First-principles data

Within r2SCAN, Zr₂FeCo (Fm-3m) is found to have a shear modulus of 64.9 GPa, a tensile modulus of 167 GPa, a Poisson's ratio of 0.29, a calculated density of 7.53 g/cm3, a B of 132 GPa and a universal anisotropy index A^U of 0.25.
Within r2SCAN, Ta2TeSe2 (P21/m) is found to have a shear modulus of 43.7 GPa, a tensile modulus of 109 GPa, a Poisson's ratio of 0.25, a calculated density of 9.79 g/cm3, a B of 71.6 GPa and a universal anisotropy index A^U of 0.33.
Ti₂In₂N (R-3m) was studied in r2SCAN, where its shear modulus equals 57.6 GPa, its tensile modulus equals 148 GPa, its Poisson's ratio equals 0.28, its calculated density equals 6.84 g/cm3, its B equals 111 GPa and its universal anisotropy index A^U equals 0.52.
TiFeSi2 (Pbam) was studied in r2SCAN, where its shear modulus equals 118 GPa, its tensile modulus equals 286 GPa, its Poisson's ratio equals 0.21, its calculated density equals 5.19 g/cm3, its B equals 165 GPa and its universal anisotropy index A^U equals 0.04.
Within r2SCAN+D4, Li2LuCu2Te4 (C2/m) is found to have a shear modulus of 17 GPa and a tensile modulus of 43 GPa.
Within r2SCAN, TaNb14Sn (P4/mmm) is found to have a shear modulus of 38.9 GPa, a tensile modulus of 109 GPa, a Poisson's ratio of 0.39, a calculated density of 9.09 g/cm3, a B of 172 GPa and a universal anisotropy index A^U of 0.55.
Ti₄Fe₃Rh (P4/mmm) was studied in r2SCAN, where its shear modulus equals 80 GPa.
Within r2SCAN, TiPd₆Sn (P4/mmm) is found to have a shear modulus of 74.6 GPa, a tensile modulus of 197 GPa, a Poisson's ratio of 0.32, a calculated density of 10.9 g/cm3, a B of 180 GPa and a universal anisotropy index A^U of 0.28.